First-principles data

* Sr2HfS4 [Pbam]: r2SCAN+rVV10 density 4.64 g/cm³, energy above competing phases 31 meV/atom, cohesive energy 5.46 eV/atom
* InY4Te3 [Cmmm, orthorhombic]: r2SCAN+rVV10 density 6.01 g/cm³, energy above competing phases 19 meV/atom, cohesive energy 4.77 eV/atom, states at Fermi level 0.39 per eV per atom
* Mg5La3Ca [P63/mmc, hexagonal]: DFT (r2SCAN) density 3.48 g/cm³, energy above competing phases 153 meV/atom, cohesive energy 2.47 eV/atom, states at Fermi level 0.84 per eV per atom
* Ba2KSi [Cmcm, orthorhombic]: r2SCAN+rVV10 density 2.72 g/cm³, cohesive energy 2.73 eV/atom, states at Fermi level 0.305 per eV per atom
* NbTa5Ti6N14 [P1, triclinic]: DFT (r2SCAN) density 8.97 g/cm³, cohesive energy 7.01 eV/atom, states at Fermi level 0.16 per eV per atom
* CsCl-type nickel monoaluminide: DFT (r2SCAN) density 6.08 g/cm³, energy above competing phases -56 meV/atom, cohesive energy 4.79 eV/atom, states at Fermi level 0.40 per eV per atom; vs measured: density = 5.9 g/cm³ (B2, approximate)
* AlScNiS4 [P4/nmm, tetragonal]: r2SCAN+rVV10 density 3.53 g/cm³, energy above competing phases 186 meV/atom, cohesive energy 4.80 eV/atom, states at Fermi level 0.15 per eV per atom
* Pd16RuSi15 [Cm, monoclinic]: DFT (r2SCAN) density 7.86 g/cm³, energy above competing phases 114 meV/atom, cohesive energy 4.89 eV/atom, states at Fermi level 0.29 per eV per atom
* GaZnSbTe [R3m, rhombohedral]: r2SCAN+rVV10 density 5.63 g/cm³, energy above competing phases 25 meV/atom, cohesive energy 2.85 eV/atom
* AmZnCsS3 [Cmcm, orthorhombic]: DFT (r2SCAN) density 5.20 g/cm³, energy above competing phases -15 meV/atom, cohesive energy 3.80 eV/atom
* amorphous As11Ge11Se78: r2SCAN+rVV10 (remark: a learned potential made the glass) density 4.226 g/cm³, Young's modulus 12.9 GPa, mean coordination 2.33, mean bond length 2.384 Å, formation energy -0.0534 eV/atom
* RuIn2SrO6 [P-3m1, trigonal]: DFT (r2SCAN) density 7.05 g/cm³, energy above competing phases 243 meV/atom, cohesive energy 4.70 eV/atom